MgZnSe2 (No. 186)
functional: r2SCAN
cell volume V: 195.5 Å³
number of formula units Z: 2

NiNbS4 (No. 187)
functional: vdW-DF-cx
cell volume V (Z = 1): 106.2 Å³
volume per atom: 17.69 Å³

ZnSO4 (No. 82)
functional: r2SCAN
volume of the unit cell: 179.4 Å³
number of atoms in the cell: 12

Fe2Mn3V4O18 (P-1)
functional: PBE+U
cell volume (27 atoms): 308.6 Å³
volume per atom: 11.43 Å³

GaTaO4 (No. 60)
functional: HSE06
unit cell volume: 252.6 Å³
number of atoms in the cell: 24
volume per atom: 10.53 Å³

Ti5Sn (No. 65)
functional: HISS
volume of the unit cell: 211.8 Å³
number of formula units Z: 2
volume per atom: 17.65 Å³

LiPa2Os4Sn (No. 123)
functional: r2SCAN
volume of the conventional unit cell: 144.2 Å³
number of formula units Z: 1
volume per atom: 18.03 Å³

Cd3PClI2 (No. 6)
functional: MS-PBEl
unit cell volume: 256.9 Å³
number of formula units Z: 1
volume per atom: 36.70 Å³

ZrTi2Ni2Pd2As4 (Pm)
functional: r2SCAN
unit cell volume: 176.3 Å³
number of formula units Z: 1

CuAlSiSe4 (No. 82)
functional: PBEsol
conventional cell volume: 316.0 Å³
number of atoms in the cell: 14

BaSiTe3 (No. 2)
functional: MACE-MPA-0+D3(BJ) (machine-learned potential)
cell volume: 345.4 Å³
number of formula units Z: 2

Ca2InPN4 (P21)
functional: r2SCAN
unit cell volume: 216.6 Å³
number of atoms in the cell: 16

CeTe3 (No. 63)
functional: PBE+D3(BJ)
cell volume V: 473.5 Å³
number of atoms in the cell: 16

Ca2CuGe (No. 38)
functional: PET-OMat-S (machine-learned potential)
unit cell volume (Z = 2): 199.7 Å³

Ta8Co (No. 139)
functional: r2SCAN
conventional cell volume (18 atoms): 308.1 Å³

WS2O (No. 191)
functional: PBEsol
volume of the unit cell: 270.7 Å³
number of atoms in the cell: 12

Mg2SnGeO6 (No. 12)
functional: WC
unit cell volume: 205.9 Å³
number of formula units Z: 2

Rb4HgP2S8 (No. 2)
functional: r²SCAN+rVV10
unit cell volume (Z = 1): 416.4 Å³
volume per atom: 27.76 Å³

Cs2GeF2Cl4 (No. 139)
functional: PBEsol
unit cell volume (Z = 2): 497.7 Å³

KOsBeH7 (No. 91)
functional: r2SCAN
unit cell volume: 441.2 Å³
number of formula units Z: 4

SrSbO2Cl (P21/m)
functional: PBEsol
cell volume V (10 atoms): 208.6 Å³
volume per atom: 20.86 Å³

Nb4RhCu (No. 65)
functional: r²SCAN+rVV10
cell volume: 196.9 Å³
number of atoms in the cell: 12

MgSnO3 (No. 63)
functional: rigid-ion Morse (force field)
conventional cell volume: 219.8 Å³
number of formula units Z: 4

Ag2O3 (No. 43)
functional: PBEsol
conventional cell volume: 493.1 Å³
number of atoms in the cell: 40
volume per atom: 12.33 Å³

HgZnTe2 (No. 166)
functional: r2SCAN
unit cell volume (hexagonal axes): 311.1 Å³
number of formula units Z: 3
volume per atom: 25.92 Å³

TaRu3Co2 (No. 187)
functional: r2SCAN
volume of the conventional unit cell: 81.30 Å³
number of formula units Z: 1

AgCuZnSiTe4 (No. 82)
functional: r2SCAN
unit cell volume: 450.9 Å³
number of atoms in the cell: 16

NaInGeO4 (No. 82)
functional: SevenNet-l3i5 (machine-learned potential)
unit-cell volume (14 atoms): 236.0 Å³

10H-ZnS
functional: Stillinger-Weber (force field)
conventional cell volume: 395.0 Å³
number of formula units Z: 10

YScGaN3 (No. 8)
functional: PBEsol
unit cell volume (Z = 4): 284.3 Å³

Hg3Cd5S7Se (P3m1)
functional: PET-MAD-S 1.6 (machine-learned potential)
volume of the unit cell: 417.1 Å³
number of formula units Z: 1

orthorhombic PrNiO3
functional: r²SCAN+U
cell volume V (20 atoms): 225.2 Å³